Calculated properties

1. orthorhombic YMgO(BO3) (space group No. 62): r2SCAN electronic permittivity 3.08, ionic permittivity 17.5, refractive index 1.76, birefringence 0.025, reflectance below the gap 0.075, electronic polarisability 7.85 Å³ per formula unit
2. orthorhombic Sr3Ge2Si2 (space group No. 71): r2SCAN shear modulus 33.0 GPa, Young's modulus 80.3 GPa, Poisson ratio 0.22, density 4.21 g/cm³, hydrostatic bulk modulus 47.4 GPa, universal anisotropy index 0.15
3. hexagonal Gd6NiTe2 (space group No. 189): r2SCAN+rVV10 net spin moment (with spin-orbit coupling) 47.29 μB per formula unit
4. monoclinic Rb2SnF8 (space group No. 12): r2SCAN shifted to the HSE06 gap onset of direct absorption at 1 per μm 6.07 eV, calculated onset above band gap 0.02 eV, onset of direct absorption at 10 per μm 6.11 eV, direct absorption at 589 nm 0.00 per μm, efficiency of an ideal solar cell 0.5 μm thick by direct absorption 0.0 %
5. tetragonal ordered Sc0.2Al0.8N (space group No. 119): MS-PBEl hole mass (harmonic mean over directions) 1.326 m_e
6. non-crystalline Ga–Sb–Te–Se (24 at.% Ga, 18 at.% Sb, 25 at.% Te and 33 at.% Se): r2SCAN+rVV10 (remark: a learned potential made the glass; this method failed its lab check; its conductivities tend to be low) Allen-Feldman thermal conductivity (100 K) 0.144 W/(m K), Allen-Feldman thermal conductivity (150 K) 0.153 W/(m K), Allen-Feldman thermal conductivity (200 K) 0.156 W/(m K), Allen-Feldman thermal conductivity (250 K) 0.158 W/(m K), Allen-Feldman thermal conductivity (400 K) 0.160 W/(m K), Allen-Feldman thermal conductivity (500 K) 0.161 W/(m K)
7. hexagonal PdAuGa (space group No. 189): r2SCAN permittivity at 633 nm (ε1) -3.9, permittivity at 633 nm (ε2) 27
8. monoclinic ordered MgGeAs1.5P0.5 (space group No. 5): r2SCAN (remark: without LO-TO splitting) highest zone-center phonon frequency 363 cm⁻¹
9. tetragonal Y2MgInC (space group No. 123): r2SCAN absorption of a small sphere in water (400 to 700 nm) 16 μm²/μm³, absorption of a small sphere in water (700 to 1350 nm) 9.2 μm²/μm³
10. tetragonal Ag2MgSiS4 (space group No. 121): r2SCAN electron density of states mass 0.26 m_e, effective density of conduction states at 300 K 3.3e+18 per cm³, distance to the next conduction band 1.29 eV, hole mass 1.4 m_e, hole density of states mass 3.1 m_e, effective density of valence states at 300 K 1.4e+20 per cm³
11. trigonal NaLiMoCl6 (space group No. 163): HSE06 sizes of the largest moments within atomic spheres (Mo) 1.41 μB
12. monoclinic Cu2HfTe3 (space group No. 12): r2SCAN+SOC (remark: The undoped crystal's own electrons and holes change the coefficient by 10 μV/K or more up to 10¹⁹ per cm³ at 300 K, up to 10¹⁹ at 600 K and up to 10²⁰ at 900 K, and the second set's often at heavier doping and lower temperature too. Those values, of which some even have their sign reversed, hang on the gap, and on giving electrons and holes the same relaxation time. r2SCAN usually makes a gap too narrow. HSE06 gives these bands a gap of 0.41 eV) undoped Seebeck coefficient (third, 300 K) 63 μV/K, undoped Seebeck coefficient (third, 600 K) 120 μV/K, undoped Seebeck coefficient (third, 900 K) 104 μV/K